DFT-HSE06 gives the (0001) surface of HfSe2 (space group R-3m) (ending in Se over Hf, from the bulk band edges) a surface ionization energy of 6.0 eV.

DFT-HSE06 predicts that the LaOBr(001) surface (space group P4/nmm, #129) (outermost layer Br, subsurface La, from the bulk band edges) has a surface ionization energy of 7.8 eV.

DFT-HSE06 predicts that the AlGdO3 perovskite(010) surface (space group Pnma, #62) (outermost layer a half-occupied layer of GdO, subsurface O, from the bulk band edges) has a surface ionization energy of 5.0 eV.

mTASK predicts that the K2FrH3(11-20) surface (space group P-3m1, #164) (6.2 Å slab) has a surface ionization energy of 3.5 eV.

DFT-HSE06 predicts that the Zn4RhSc(110) surface (space group F-43m, #216) (outermost layer 2 Zn, subsurface ScRhZn2, from the bulk band edges) has a surface ionization energy of 3.6 eV.

r2SCAN+rVV10 predicts that the AcNaTe2(0001) surface (space group R-3m, #166) has a surface ionization energy of 4.2 eV.

DFT-PBEsol predicts that the IrCuK2H6(11-20) surface (space group P-3m1, #164) (8.4 Å slab) has a surface ionization energy of 3.4 eV.

r2SCAN+rVV10 gives the 2H-CrS2(0001) surface a surface ionization energy of 6.3 eV.